{"compound": "BaHfSeS2", "space_group": "P4/mmm", "method": "r2SCAN+rVV10", "S quadrupolar coupling constant C_Q (absolute value) [MHz]": 2.27, "position of the highest-frequency peak in the sulfur NQR spectrum [MHz]": 1.16}
{"compound": "Ca4Hf4O11", "space_group": "No. 6", "system": "positive charge carriers (holes)", "method": "r2SCAN+SOC", "remark": "The undoped crystal's own electrons and holes change the coefficient by 10 μV/K or more up to 10¹⁸ per cm³ at 900 K, and the second set's often at heavier doping and lower temperature too. Those values hang on the gap, and on giving electrons and holes the same relaxation time. r2SCAN usually makes a gap too narrow. HSE06 gives these bands a gap of 1.52 eV", "largest ratio of power factor to scattering time at room temperature [×10¹⁰ W/(m K² s)]": 3.5, "largest ratio of power factor to scattering time at 600 K [×10¹⁰ W/(m K² s)]": 10, "largest ratio of power factor to scattering time at 900 K [×10¹⁰ W/(m K² s)]": 19}